We ran r2SCAN with HSE06 band edges on a Cd vacancy in Cd$_{2}$SiAs$_{4}$ (space group No. 62) (in the growth that favours it most) (remark: further charges may be stable) and found that its formation energy for E$_{F}$ in the middle of the band gap is 0.42 eV.
We ran r2SCAN with HSE06 band edges on an interstitial H atom in takedaite (calcium orthoborate) (in the growth that favours it most) and found that its formation energy for E$_{F}$ in the middle of the band gap is 2.01 eV.